crystal & symmetry & system & method & result \\
\hline
trigonal KSrBiO$_{3}$ & P-3 & temperature: 300 & r2SCAN meta-GGA & share of the heat-carrying phonons' scattering that is by four-phonon collisions at 300 K by the Boltzmann equation in r2SCAN 14 %; free path beyond which half of the heat is carried at 300 K by the Boltzmann equation in r2SCAN 10.1 nm \\
3R-CuRhO$_{2}$ & - & temperature: 300 & r2SCAN meta-GGA & share of the heat-carrying phonons' scattering that is by four-phonon collisions at 300 K by the Boltzmann equation in r2SCAN 20 %; free path beyond which half of the heat is carried at 300 K by the Boltzmann equation in r2SCAN 111.2 nm \\
scheelite-type KTcO$_{4}$ & I4$_{1}$/a & temperature: 300 & r2SCAN meta-GGA & share of the heat-carrying phonons' scattering that is by four-phonon collisions at 300 K by the Boltzmann equation in r2SCAN 24 % \\
monoclinic SrCo$_{2}$PtO$_{6}$ & C2/m & temperature: 300 & r2SCAN meta-GGA & share of the heat-carrying phonons' scattering that is by four-phonon collisions at 300 K by the Boltzmann equation in r2SCAN 5 %; free path beyond which half of the heat is carried at 300 K by the Boltzmann equation in r2SCAN 41.7 nm \\
LiTaO2 & R3m & temperature: 300 & r2SCAN meta-GGA & share of the heat-carrying phonons' scattering that is by four-phonon collisions at 300 K by the Boltzmann equation in r2SCAN 14 %; free path beyond which half of the heat is carried at 300 K by the Boltzmann equation in r2SCAN 47.4 nm \\
tetragonal Ce$_{2}$SbON & P4$_{2}$/mmc & temperature: 300 & r2SCAN meta-GGA & share of the heat-carrying phonons' scattering that is by four-phonon collisions at 300 K by the Boltzmann equation in r2SCAN 12 %; free path beyond which half of the heat is carried at 300 K by the Boltzmann equation in r2SCAN 24.1 nm \\